| formula | symmetry | case | theory | result | experiment |
|---|---|---|---|---|---|
| InZn2SbO6 | R3 | - | r2SCAN | isochoric heat capacity (50 K) 31 J/(mol K); isochoric heat capacity (100 K) 83 J/(mol K); isochoric heat capacity (200 K) 155 J/(mol K); isochoric heat capacity (298 K) 194 J/(mol K); isochoric heat capacity (600 K) 232 J/(mol K); isochoric heat capacity (1000 K) 243 J/(mol K) | - |
| NdTaO4 | C2/c | - | r2SCAN | vibrational entropy (50 K) 9.0 J/(mol K); vibrational entropy (100 K) 33.0 J/(mol K); vibrational entropy (200 K) 82.8 J/(mol K); vibrational entropy (298 K) 124.2 J/(mol K); vibrational entropy (600 K) 214.2 J/(mol K); vibrational entropy (1000 K) 286.8 J/(mol K) | - |
| scheelite-type CaMoO4 | I41/a | - | r²SCAN, harmonic | ratio of the lowest phonon gap's upper edge to its lower (1 if there is no gap) by r2SCAN 1.74; zero-point energy by r2SCAN 70.0 meV per atom; vibrational entropy at 298 K by r2SCAN 120.6 J/(mol K) | standard entropy 29.3 cal/(mol K) (298 K) |
| Mg2Sr2Ba3 | R-3m | - | r2SCAN | energy above hull 70 meV/atom; cohesive energy 1.86 eV/atom; states at Fermi level 1.08 per eV per atom; unenhanced Sommerfeld coefficient 17.78 mJ/(mol K²); density 3.18 g/cm³ | - |
| Pt2Ir3La8 | P-1 | - | r2SCAN | energy above hull 45 meV/atom; cohesive energy 5.76 eV/atom; states at Fermi level 0.76 per eV per atom; unenhanced Sommerfeld coefficient 23.3 mJ/(mol K²); density 8.65 g/cm³; formation energy with spin-orbit coupling -0.793 eV/atom | - |
| AlAu2Ti3 | P4/mmm | - | r2SCAN | energy above hull 64 meV/atom; cohesive energy 4.52 eV/atom; states at Fermi level 0.56 per eV per atom; unenhanced Sommerfeld coefficient 7.98 mJ/(mol K²); density 9.37 g/cm³; formation energy with spin-orbit coupling -0.467 eV/atom | - |
| PuLi2N2 | P-3m1 | - | r2SCAN | energy above hull 0.0 meV/atom; cohesive energy 4.26 eV/atom; states at Fermi level 0.15 per eV per atom; unenhanced Sommerfeld coefficient 1.80 mJ/(mol K²); density 8.20 g/cm³; formation energy with spin-orbit coupling -1.095 eV/atom | - |
| Zn3Pt12Mo | P4/mmm | - | r2SCAN | energy above hull 3 meV/atom; cohesive energy 5.26 eV/atom; states at Fermi level 0.81 per eV per atom; unenhanced Sommerfeld coefficient 30.4 mJ/(mol K²); density 18.36 g/cm³; formation energy with spin-orbit coupling -0.344 eV/atom | - |
| Fe3AlSi2 | P4/mmm | (110) surface, 3.9 Å film | PBEsol+DMFT | electronic heat capacity coefficient γ 96.66 mJ/(mol K²) | - |
| Pa3LiNa4S8 | R-3m | - | r2SCAN | energy above hull 39 meV/atom; cohesive energy 4.76 eV/atom; states at Fermi level 0.39 per eV per atom; unenhanced Sommerfeld coefficient 14.9 mJ/(mol K²); density 4.76 g/cm³; formation energy with spin-orbit coupling -1.718 eV/atom | - |
| Al3Pt2Nb | P4/mmm | - | PBEsol+DMFT | electronic heat capacity coefficient γ 6.228 mJ/(mol K²) | - |
| V3O7 (trivanadium heptaoxide) | Pmmn | - | r²SCAN+U+rVV10 | isochoric heat capacity (50 K) 22 J/(mol K); isochoric heat capacity (100 K) 67 J/(mol K); isochoric heat capacity (200 K) 137 J/(mol K); isochoric heat capacity (298 K) 176 J/(mol K); isochoric heat capacity (600 K) 223 J/(mol K); isochoric heat capacity (1000 K) 239 J/(mol K) | - |
| Zr9Cu2P4 | P4/mbm | - | r2SCAN | energy above hull 0.0 meV/atom; cohesive energy 5.85 eV/atom; states at Fermi level 0.80 per eV per atom; unenhanced Sommerfeld coefficient 28.2 mJ/(mol K²); density 6.57 g/cm³ | - |
| V5Se4 | I4/m | - | PBEsol+DMFT | electronic heat capacity coefficient γ 24.912 mJ/(mol K²) | - |
| YRhSbO | P4/nmm | - | r2SCAN | energy above hull 99 meV/atom; cohesive energy 5.71 eV/atom; states at Fermi level 0.44 per eV per atom; unenhanced Sommerfeld coefficient 4.12 mJ/(mol K²); density 7.48 g/cm³; formation energy with spin-orbit coupling -1.970 eV/atom | - |
| C14H12CdN8S2 | P-1 | - | r²SCAN+rVV10 | vibrational entropy (50 K) 70 J/(mol K); vibrational entropy (100 K) 178 J/(mol K); vibrational entropy (200 K) 352 J/(mol K); vibrational entropy (298 K) 492 J/(mol K); vibrational entropy (600 K) 844 J/(mol K); vibrational entropy (1000 K) 1188 J/(mol K) | - |